Computed values

Q: What does r2SCAN meta-GGA give for Ga5 O8 Zn1 (F-43m, No. 216)?
A: The 3d-projected local density of states at the Fermi level per eV per zinc atom is 0.00, the 4s-projected local density of states at the Fermi level per eV per gallium atom is 0.084, the 4p-projected local density of states at the Fermi level per eV per gallium atom is 0.039 and the 2p-projected local density of states at the Fermi level per eV per oxygen atom is 0.037.

Q: What does r2SCAN meta-GGA give for Co1 Cr1 P2 Sr1 (I-4m2, No. 119)?
A: The 4d-projected local density of states at the Fermi level per eV per strontium atom is 0.16, the 3d-projected local density of states at the Fermi level per eV per chromium atom is 0.44, the 3d-projected local density of states at the Fermi level per eV per cobalt atom is 0.89 and the 3p-projected local density of states at the Fermi level per eV per phosphorus atom is 0.23.

Task: estimate the r²SCAN+rVV10 result for Ag1 Ir2 La4 (R-3m, No. 166).
Answer: 5d-projected local density of states at the Fermi level per eV per lanthanum atom 0.78, 4f-projected local density of states at the Fermi level per eV per lanthanum atom 0.068, 5d-projected local density of states at the Fermi level per eV per iridium atom 0.12 and 4d-projected local density of states at the Fermi level per eV per silver atom 0.021

Task: estimate the r²SCAN+rVV10 result for SrSb (P63/mmc).
Answer: 4d-projected local density of states at the Fermi level per eV per strontium atom 0.11, 5s-projected local density of states at the Fermi level per eV per antimony atom 0.017 and 5p-projected local density of states at the Fermi level per eV per antimony atom 0.36